First-principles data

MnN [P-4m2] was studied in r²SCAN, where its unit cell volume (Z = 3) equals 57.18 Å³ and its volume per atom equals 9.530 Å³. cubic MgMn [Pm-3m] was studied in SevenNet-0 (machine-learned potential), where its unit cell volume equals 34.36 Å³ and its number of atoms in the cell equals 2. PbCdSn2Se4 [Pmmm] was studied in r²SCAN, where its unit cell volume (Z = 1) equals 213.6 Å³. cubic Pd3Sn [Fm-3m] was studied in GGA-PBEsol, where its unit cell volume equals 252.0 Å³ and its number of atoms in the cell equals 16. Within r²SCAN, V3Ni13Zn2 [Cmmm] is found to have a unit cell volume of 395.3 Å³ and a number of atoms in the cell of 36. fcc cobalt metal was studied in MACE-MPA-0 (machine-learned potential), where its unit cell volume equals 43.60 Å³ and its number of atoms in the cell equals 4. orthorhombic YGa [Cmcm] was studied in r²SCAN, where its unit cell volume equals 191.2 Å³ and its number of formula units Z equals 4. Within SevenNet-0 (machine-learned potential), tetragonal FeNiGa2 [P4/mmm] is found to have a unit cell volume of 49.19 Å³ and a number of atoms in the cell of 4. monoclinic Ta2Cr2CN3 [C2/m] was studied in GGA-PBEsol, where its unit cell volume equals 149.5 Å³, its number of formula units Z equals 2 and its volume per atom equals 9.347 Å³. KGeBr3 [P213] was studied in r2SCAN+rVV10, where its unit cell volume (Z = 4) equals 723.8 Å³. Within GGA-PBE, monoclinic HfTiSi4 [C2/m] is found to have a unit cell volume (24 atoms) of 370.7 Å³ and a volume per atom of 15.44 Å³. monoclinic KNaO [C2/c] was studied in HSE, where its unit cell volume equals 456.2 Å³, its number of formula units Z equals 8 and its volume per atom equals 19.01 Å³. Within GGA-PBEsol, monoclinic SrSn3(PO4)4 [P21] is found to have a unit cell volume of 628.3 Å³ and a number of formula units Z of 2. Within PET-OMAD-S (machine-learned potential), γ-tungstic oxide is found to have a unit cell volume (32 atoms) of 440.5 Å³ and a volume per atom of 13.77 Å³. GaAlNAs [P3m1] was studied in GGA-PBEsol, where its unit cell volume equals 65.96 Å³, its number of formula units Z equals 1 and its volume per atom equals 16.49 Å³. hexagonal close-packed titanium was studied in GGA-PBE, where its unit cell volume (2 atoms) equals 34.69 Å³.